Simulation summary

1. Au (#139): DFT (PBEsol) unit cell volume (2 atoms) 34.29 Å³
2. MgCdSi2P4 (I-4): r2SCAN+rVV10 unit cell volume 334.1 Å³, number of formula units Z 2
3. Nb4AlC3 MAX phase: DFT (PBEsol) unit-cell volume 203.3 Å³, number of atoms in the cell 16
4. Na3PaCl7 (#8): r2SCAN+rVV10 volume of the conventional unit cell 567.2 Å³, number of formula units Z 2
5. BeZnSi2P4 (#7): HSE06 hybrid DFT unit-cell volume (16 atoms) 285.1 Å³
6. LaNiAl (#189): r2SCAN meta-GGA cell volume V (9 atoms) 180.6 Å³
7. NaPb2LaSnSe5 (#8): r2SCAN meta-GGA conventional cell volume 575.4 Å³, number of atoms in the cell 20, volume per atom 28.77 Å³
8. Ni2PdCuIn8 (P422): vdW-DF2 unit cell volume (12 atoms) 276.6 Å³
9. ordered Ba0.25Ca0.25Sr0.5Cd (#6): DFT (PBEsol) unit cell volume (8 atoms) 286.2 Å³, volume per atom 35.77 Å³
10. Mn3FeRu2Ni3Ga3 (#44): r2SCAN meta-GGA volume of the conventional unit cell 297.5 Å³, number of atoms in the cell 24, volume per atom 12.40 Å³
11. AgAl5Se8 (#111): PET-OMAD-S+D3(BJ) (machine-learned potential) unit-cell volume (Z = 1) 321.1 Å³
12. In5Sn (#12): r2SCAN meta-GGA volume of the unit cell 323.5 Å³, number of formula units Z 2, volume per atom 26.96 Å³
13. TaNbMo10 (#12): PET-MAD-S 1.6 (machine-learned potential) volume of the unit cell 385.1 Å³, number of formula units Z 2, volume per atom 16.05 Å³
14. W3SSe5 (#156): GFN1-xTB (tight binding) volume of the conventional unit cell 159.3 Å³, number of formula units Z 1, volume per atom 17.70 Å³
15. CsY2TlTe4 (#187): r2SCAN meta-GGA unit cell volume 298.9 Å³, number of formula units Z 1
16. Ba2CuWO6 (#139): r2SCAN meta-GGA unit-cell volume (20 atoms) 269.8 Å³
17. Ba3AsP2 (P-62m): r2SCAN+rVV10 conventional cell volume 408.5 Å³, number of formula units Z 2, volume per atom 34.04 Å³
18. Al3N2As (P3m1): LAK unit cell volume (Z = 1) 84.03 Å³
19. Sr2CaSnTe3Se (#6): r2SCAN meta-GGA unit-cell volume 270.4 Å³, number of formula units Z 1
20. CuSeF (P2/m): r2SCAN meta-GGA volume of the unit cell (6 atoms) 92.82 Å³
21. Ru2CuAl3 (#123): DFT (PBEsol) volume of the conventional unit cell 78.77 Å³, number of formula units Z 1
22. Na4Ba3V4O15 (R-3m): r2SCAN+U unit cell volume (hexagonal axes, 78 atoms) 1306 Å³
23. Ca16Bi31SbO64 (Cm): r2SCAN+rVV10 volume of the conventional unit cell 3779 Å³, number of formula units Z 2
24. NiAg3In2 (#164): HISS unit cell volume 104.5 Å³, number of formula units Z 1
25. BaTaO2N (#26): r2SCANh unit cell volume (Z = 2) 140.6 Å³
26. beta-Pb3(PO4)2 (R-3m): r2SCAN+rVV10 volume of the unit cell (hexagonal axes, 39 atoms) 519.5 Å³
27. Pb2TeO5 (#15): HSE06 hybrid DFT unit cell volume (32 atoms) 478.4 Å³, volume per atom 14.95 Å³
28. hexagonal GaS: rev-vdW-DF2 unit cell volume 175.9 Å³, number of formula units Z 4, volume per atom 21.99 Å³
29. C2Si (#156): r2SCAN meta-GGA cell volume V (6 atoms) 53.35 Å³
30. SrYAgSe3 (Cmcm): r2SCAN+rVV10 unit cell volume (24 atoms) 606.8 Å³
31. RbCuThS3 (#62): r2SCAN meta-GGA unit cell volume 563.3 Å³, number of atoms in the cell 24, volume per atom 23.47 Å³
32. CsNa4Bi4 (#123): r2SCAN+rVV10 volume of the unit cell 295.7 Å³, number of formula units Z 1